Calculated properties

With PBEsol, we obtain for O₃PbTi (#38) a volume of the unit cell (10 atoms) of 123.5 Å³.
With PBEsol, we obtain for Hg₃In₂Mg₃TlY₃ (#44) a conventional cell volume (Z = 2) of 554.0 Å³.
With r2SCAN, we obtain for CuHfLi₂O₄ (#119) a unit cell volume of 155.5 Å³, a number of formula units Z of 2 and a volume per atom of 9.720 Å³.
With PBE, we obtain for AgGa (Cmmm) a unit cell volume of 72.18 Å³ and a number of atoms in the cell of 4.
With SevenNet-l3i5 (machine-learned potential), we obtain for Co₄FeNi₃ (#187) a unit-cell volume of 87.00 Å³, a number of formula units Z of 1 and a volume per atom of 10.88 Å³.
Calculations on N₄Nb₂TiV (#156) with r2SCAN yield a unit cell volume (8 atoms) of 80.33 Å³.
Calculations on In₂MgO₆Zn₂ (#8) with r2SCAN+D4 yield a unit cell volume (22 atoms) of 278.2 Å³ and a volume per atom of 12.65 Å³.
Calculations on Fe₂O₉RuSr₃ (#164) with PBEsol yield a volume of the conventional unit cell (15 atoms) of 171.7 Å³ and a volume per atom of 11.45 Å³.
With LDA, we obtain for CaO₅SiSn (#15) a unit cell volume (32 atoms) of 379.2 Å³.
Calculations on cubic CaO₃Si perovskite (#221) with r2SCAN yield a volume of the conventional unit cell (Z = 1) of 45.55 Å³ and a volume per atom of 9.110 Å³.
Calculations on CoFe (#65) with MEAM (force field) yield a cell volume V of 45.66 Å³ and a number of formula units Z of 2.
With PET-MAD-S 1.6 (machine-learned potential), we obtain for Cu3Sn (Pm-3m) a unit-cell volume (Z = 1) of 56.68 Å³.
Calculations on Cl₂Hg (#62) with rev-vdW-DF2 yield a unit cell volume (Z = 4) of 330.5 Å³.
With SevenNet-l3i5+D3(BJ) (machine-learned potential), we obtain for AlGaInO₆Y (#146) a unit cell volume (hexagonal axes) of 340.4 Å³ and a number of formula units Z of 3.
Calculations on SSe₃Sn₄ (#65) with SOGGA yield a unit-cell volume (16 atoms) of 402.9 Å³ and a volume per atom of 25.18 Å³.
With EAM (force field), we obtain for AgAl₄Cu (#156) a unit cell volume of 95.82 Å³ and a number of atoms in the cell of 6.
Calculations on BrCLa (#12) with r2SCAN+rVV10 yield a cell volume (12 atoms) of 301.9 Å³.
With PET-OMat-S (machine-learned potential), we obtain for K2LuCuI6 (Fm-3m) a volume of the unit cell (Z = 4) of 1605 Å³.
With r2SCAN, we obtain for C₆TiZr₅ (#12) a volume of the conventional unit cell of 303.2 Å³ and a number of atoms in the cell of 24.
Calculations on FeLi₂O₄ (#148) with r2SCAN+U yield a volume of the unit cell (hexagonal axes, 126 atoms) of 1556 Å³.
With PBEsol, we obtain for SrCaW2O8 (P2) a unit cell volume of 158.3 Å³ and a number of formula units Z of 1.
Calculations on CrSi₂ (#123) with WC (remark: not the ground state) yield a volume of the unit cell of 40.35 Å³ and a number of formula units Z of 1.
With r2SCAN+rVV10, we obtain for BaCu6As2 (P4/mmm) a cell volume V of 149.6 Å³ and a number of atoms in the cell of 9.
With optB88-vdW, we obtain for 3R-NbSe₂ a unit-cell volume (hexagonal axes, Z = 3) of 205.6 Å³.
With r2SCAN, we obtain for NiRh5Pt4 (P4/mmm) a unit cell volume (Z = 1) of 141.1 Å³.
Calculations on MgBeO2 (I-42d) with PBE0 yield a unit-cell volume (16 atoms) of 143.8 Å³ and a volume per atom of 8.990 Å³.
With r2SCAN+rVV10, we obtain for Bi₂O₅Se (#36) a cell volume of 486.7 Å³ and a number of atoms in the cell of 32.
Calculations on AuPt₂Zn (#15) with LDA yield a conventional cell volume of 236.2 Å³ and a number of atoms in the cell of 16.
With r2SCAN, we obtain for BaLa₄O₁₅Ti₄ (#158) a unit cell volume (48 atoms) of 608.6 Å³ and a volume per atom of 12.68 Å³.
With r2SCAN, we obtain for Ge₃Hf₂Sc (#62) a unit cell volume of 442.1 Å³, a number of formula units Z of 4 and a volume per atom of 18.42 Å³.
Calculations on Mn2OSe (I-42d) with PET-OMat-S (machine-learned potential) (remark: not the ground state) yield a cell volume V of 312.2 Å³ and a number of formula units Z of 4.
Calculations on Br₂Mg₂NaP (#166) with r2SCAN+rVV10 yield a cell volume (hexagonal axes, 18 atoms) of 452.7 Å³.